Calculated properties

r2SCAN predicts that ordered Hf1.5Zr0.5N (#164) has an E_above_hull of 8 meV atom⁻¹, a cohesive energy per atom of 7.08 eV per atom, a density of states at the Fermi level of 0.72 per eV per atom, an unrenormalised electronic heat capacity coefficient of 5.07 mJ/(mol K²), a mass density of 11.53 g/cm^3 and a formation energy per atom including spin-orbit coupling of -1.360 eV per atom.

r2SCAN gives UIrGa (P-62m) an E_above_hull of 0.0 meV atom⁻¹, a cohesive energy per atom of 5.90 eV per atom, a density of states at the Fermi level of 0.53 per eV per atom, an unrenormalised electronic heat capacity coefficient of 3.72 mJ/(mol K²), a mass density of 14.62 g/cm^3 and a formation energy per atom including spin-orbit coupling of -0.787 eV per atom. Experiment gives UIrGa (P-62m) a Sommerfeld coefficient of 41.1 mJ/(mol K²) (Fe2P type).

r2SCAN predicts that CoSn in which zinc replaces 5 of 12 cobalt atoms (remark: it fails the test of stability) has a volume change on formation from the elements of -5.37 %, an energy of formation ΔE_f of 0.0478 eV/atom and an energy relative to competing phases of 0.072 eV/atom.

PBEsol+DMFT predicts that N2PdV (#122) (using the MnPdN2 cell parameters) has a linear specific heat coefficient γ of 9.152 mJ/(mol K²).

r2SCAN gives Er6Mn23 (#225) an E_above_hull of 0.0 meV atom⁻¹, a density of states at the Fermi level of 0.43 per eV per atom, an unrenormalised electronic heat capacity coefficient of 29.6 mJ/(mol K²), a mass density of 7.46 g/cm^3 and a total mag. moment w/o 4f contribution of 34.83 μB per formula unit.

r2SCAN predicts that GeInPt (#166) has an E_above_hull of 38 meV atom⁻¹, a cohesive energy per atom of 4.42 eV per atom, a density of states at the Fermi level of 0.33 per eV per atom, an unrenormalised electronic heat capacity coefficient of 2.31 mJ/(mol K²), a mass density of 10.62 g/cm^3 and a formation energy per atom including spin-orbit coupling of -0.422 eV per atom.

r2SCAN+rVV10 gives AlScSe3 (#62) a vibrational contribution to the entropy at 50 K of 18.5 J/(mol K), a vibrational contribution to the entropy at 100 K of 55.5 J/(mol K), a vibrational contribution to the entropy at 200 K of 117.5 J/(mol K), a vibrational contribution to the entropy at 298 K of 161.5 J/(mol K), a vibrational contribution to the entropy at 600 K of 244.5 J/(mol K) and a vibrational contribution to the entropy at 1000 K of 307.0 J/(mol K).

r2SCAN predicts that Ca3Cu2Ni2P4 (#164) has an E_above_hull of 50 meV atom⁻¹, a cohesive energy per atom of 4.27 eV per atom, a density of states at the Fermi level of 0.32 per eV per atom, an unrenormalised electronic heat capacity coefficient of 8.4 mJ/(mol K²) and a mass density of 4.26 g/cm^3.

PBEsol+DMFT predicts that VSnGe (P3212) has a linear specific heat coefficient γ of 12.234 mJ/(mol K²).

r2SCAN gives FeGaHf (#38) an E_above_hull of 28 meV atom⁻¹, a cohesive energy per atom of 5.00 eV per atom, a density of states at the Fermi level of 0.58 per eV per atom, an unrenormalised electronic heat capacity coefficient of 4.14 mJ/(mol K²), a mass density of 10.93 g/cm^3 and a formation energy per atom including spin-orbit coupling of -0.385 eV per atom.

PBEsol+DMFT gives ZrMo6P4 (P-6m2) a linear specific heat coefficient γ of 19.54 mJ/(mol K²).

r2SCAN gives Ce2CsNiS5 (#71) an E_above_hull of 41 meV atom⁻¹, a cohesive energy per atom of 4.85 eV per atom, a density of states at the Fermi level of 0.85 per eV per atom, an unrenormalised electronic heat capacity coefficient of 18.00 mJ/(mol K²) and a mass density of 4.80 g/cm^3.

PBEsol+DMFT gives Mo2Si (#140) a linear specific heat coefficient γ of 5.955 mJ/(mol K²).

r2SCAN gives La2Ni4GaSn3 (P-4m2) an E_above_hull of 16 meV atom⁻¹, a cohesive energy per atom of 4.48 eV per atom, a density of states at the Fermi level of 0.70 per eV per atom, an unrenormalised electronic heat capacity coefficient of 16.5 mJ/(mol K²), a mass density of 7.93 g/cm^3 and a formation energy per atom including spin-orbit coupling of -0.570 eV per atom.

PET-MAD, harmonic, on a structure that the potential relaxed and DFT didn't gives FSbSr2 (#129) a first phononic band gap edge ratio from a machine-learned interatomic potential (upper/lower, 1 when there is no gap) of 1.09, an E_ZP (ML potential) of 25.4 meV atom⁻¹ and a MLIP vibrational entropy S_vib at 298 K of 157.6 J/(mol K).

PBEsol+DMFT predicts that the (110) facet of AlCoIrV (#216) (slab thickness = 4.2 Å) has a linear specific heat coefficient γ of 16.468 mJ/(mol K²).

r2SCAN predicts that Ca2In9Y (#123) has an E_above_hull of 23 meV atom⁻¹, a cohesive energy per atom of 2.94 eV per atom, a density of states at the Fermi level of 0.43 per eV per atom, an unrenormalised electronic heat capacity coefficient of 12.2 mJ/(mol K²) and a mass density of 6.59 g/cm^3.

r2SCAN+U gives CoPtO2 (R-3m) a heat capacity C_v at 50 K of 9.6 J/(mol K), a heat capacity C_v at 100 K of 25.6 J/(mol K), a heat capacity C_v at 200 K of 50.8 J/(mol K), a heat capacity C_v at 298 K of 68.8 J/(mol K), a heat capacity C_v at 600 K of 89.6 J/(mol K) and a heat capacity C_v at 1000 K of 96.0 J/(mol K).

PBEsol gives barium platinate (BaPtO3) (#63) a lowest ω_opt(Γ) (< 0 if imaginary) of 81.01 1/cm, an isotropically averaged linear thermal expansion coefficient (TEC) at room temperature of 7.145 ppm/K, an average Grüneisen parameter at room temperature of 1.349, a C_p(300 K) of 100.65 J/(mol K) and a standard entropy at 298.15 K of 112.20 J/(mol K).

r2SCAN+rVV10 predicts that TiVS4 (C2/m) has an E_above_hull of 35 meV atom⁻¹, a cohesive energy per atom of 4.95 eV per atom, a density of states at the Fermi level of 0.30 per eV per atom, an unrenormalised electronic heat capacity coefficient of 4.20 mJ/(mol K²) and a mass density of 3.41 g/cm^3.

PET-MAD, harmonic, on a structure that the potential relaxed and DFT didn't predicts that AsNbO3 (#2) has a first phononic band gap edge ratio from a machine-learned interatomic potential (upper/lower, 1 when there is no gap) of 1, an E_ZP (ML potential) of 60.6 meV atom⁻¹ and a MLIP vibrational entropy S_vib at 298 K of 112.5 J/(mol K).

r2SCAN predicts that Mn3Pd12Ge (P4/mmm) has an E_above_hull of 29 meV atom⁻¹, a cohesive energy per atom of 4.28 eV per atom, a density of states at the Fermi level of 0.77 per eV per atom, an unrenormalised electronic heat capacity coefficient of 29.1 mJ/(mol K²) and a mass density of 10.6 g/cm^3.

PET-OMat, harmonic, at constant volume, on a structure that the potential relaxed and DFT didn't predicts that Ba4CoS5 (#26) has a lattice specific heat C_v at 298 K (harmonic phonons, ML potential) of 239 J/(mol K).

PBEsol+DMFT predicts that Ir4MnRu (#10) has a linear specific heat coefficient γ of 30.840 mJ/(mol K²).